DFT results

ScMn2B2 (#139) by r2SCAN → L* value 80, colour parameter a* -1, CIELAB b* 1, colour coordinate C* (CIELAB) 1